First-principles data

crystal	symmetry	theory	result
intermetallic Mg<sub>7</sub>Cu	#187	r2SCAN	average QTAIM atomic volume of Mg 11.3 Å3; average QTAIM atomic volume of Cu 43.0 Å3
NaBa<sub>3</sub>Eu<sub>3</sub>Si<sub>6</sub>O<sub>20</sub>	#40	r2SCAN	average QTAIM atomic volume of Na 9.6 Å3; average QTAIM atomic volume of Ba 24.9 Å3; average QTAIM atomic volume of Eu 15.1 Å3; average QTAIM atomic volume of Si 2.8 Å3; average QTAIM atomic volume of O 16.9 Å3
AgBi<sub>3</sub>O<sub>2</sub>(PO<sub>4</sub>)<sub>2</sub>	#1	r2SCAN	average QTAIM atomic volume of Ag 19.6 Å3; average QTAIM atomic volume of Bi 18.1 Å3; average QTAIM atomic volume of P 2.8 Å3; average QTAIM atomic volume of O 14.6 Å3
LiTlSiF<sub>6</sub>	#149	r2SCAN	average QTAIM atomic volume of Li 3.0 Å3; average QTAIM atomic volume of Tl 32.1 Å3; average QTAIM atomic volume of Si 2.3 Å3; average QTAIM atomic volume of F 14.8 Å3
intermetallic Mg<sub>4</sub>InGa	#123	r2SCAN	average QTAIM atomic volume of Mg 9.0 Å3; average QTAIM atomic volume of In 56.8 Å3; average QTAIM atomic volume of Ga 52.1 Å3
intermetallic PrNi<sub>3</sub>In<sub>6</sub>	#59	r2SCAN	average QTAIM atomic volume of Pr 22.5 Å3; average QTAIM atomic volume of Ni 15.2 Å3; average QTAIM atomic volume of In 21.9 Å3
scandium rhodium germanide Sc<sub>2</sub>RhGe	#11	r2SCAN	average QTAIM atomic volume of Sc 11.3 Å3; average QTAIM atomic volume of Rh 25.5 Å3; average QTAIM atomic volume of Ge 24.8 Å3
magnesium copper germanide MgCu<sub>4</sub>Ge<sub>2</sub>	#166	r2SCAN	average QTAIM atomic volume of Mg 6.5 Å3; average QTAIM atomic volume of Cu 12.7 Å3; average QTAIM atomic volume of Ge 22.7 Å3
tantalum vanadium silicide Ta<sub>4</sub>VSi<sub>3</sub>	#140	r2SCAN	average QTAIM atomic volume of Ta 14.9 Å3; average QTAIM atomic volume of V 10.8 Å3; average QTAIM atomic volume of Si 16.8 Å3
intermetallic Au<sub>5</sub>Sn<sub>7</sub>	#12	r2SCAN	average QTAIM atomic volume of Au 25.9 Å3; average QTAIM atomic volume of Sn 23.1 Å3
C18H15AgN4O4	P-1	r2SCAN+rVV10	average QTAIM atomic volume of Ag 22.2 Å3; average QTAIM atomic volume of C 9.3 Å3; average QTAIM atomic volume of O 17.5 Å3; average QTAIM atomic volume of N 12.0 Å3; average QTAIM atomic volume of H 5.9 Å3
thulium osmium boride Tm<sub>2</sub>OsB<sub>6</sub>	#55	r2SCAN	average QTAIM atomic volume of Tm 12.3 Å3; average QTAIM atomic volume of Os 15.8 Å3; average QTAIM atomic volume of B 8.8 Å3